Calculations on Au3Pt3Te8 (R-3m, No. 166) with r2SCAN+rVV10 yield a calculated band gap including spin-orbit coupling of 0.00 eV.
Calculations on SrPdSb3 (Pbcm) with r2SCAN+rVV10 yield a calculated band gap including spin-orbit coupling of 0.00 eV.
Calculations on Mg4Pt3Ag (R-3m) with r²SCAN yield a calculated band gap including spin-orbit coupling of 0.00 eV.
With HSE06, we obtain for a randomly substituted solid solution of Sr3Si0.75Ge0.25O (Pnma, No. 62) a calculated band gap including spin-orbit coupling of 0.67 eV, a calculated band gap bowing parameter of 0.07 eV and a band gap bowing with SOC of 0.12 eV.
Calculations on La2Pt6SiSb (Pmmn) with r²SCAN yield a calculated band gap including spin-orbit coupling of 0.00 eV.
Calculations on DyPt4In (F-43m) with r²SCAN (remark: 4f levels left out) yield a calculated band gap including spin-orbit coupling of 0.00 eV.
Calculations on Y8NTe3S3 (R-3m, No. 166) with r2SCAN+rVV10 yield a calculated band gap including spin-orbit coupling of 0.00 eV.
Calculations on In5PdHf (P4/mmm, No. 123) with r²SCAN yield a calculated band gap including spin-orbit coupling of 0.00 eV.
Calculations on In3IrCa2 (P63/mmc, No. 194) with r²SCAN yield a calculated band gap including spin-orbit coupling of 0.00 eV.
With HSE06, we obtain for HgAg5Cl12 (P-1, No. 2) a calculated band gap including spin-orbit coupling of 1.45 eV.
Calculations on SnCdSr (P63mc, No. 186) with HSE06 yield a calculated band gap including spin-orbit coupling of 0.00 eV.
Calculations on zirconium tritelluride (P21/m, No. 11) with HSE06 yield a calculated band gap including spin-orbit coupling of 0.00 eV. Experiment gives it a band gap of 0 eV (monoclinic, a metal, no gap).
With HSE06, we obtain for ordered YTe0.25Se0.75 (P63/mmc, No. 194) a calculated band gap including spin-orbit coupling of 0.00 eV.
Calculations on Y6GeSi2Te3 (C2/m, No. 12) with HSE06 yield a calculated band gap including spin-orbit coupling of 0.00 eV.
With HSE06+D3, we obtain for Bi7PbO8Cl8 (P4mm, No. 99) a calculated band gap including spin-orbit coupling of 1.30 eV, a mass density of 7.93 g cm⁻³ and an E_compound − E_competing phases of 33 meV/atom.
Calculations on InHg2Se (C2/m, No. 12) with HSE06 yield a calculated band gap including spin-orbit coupling of 0.00 eV.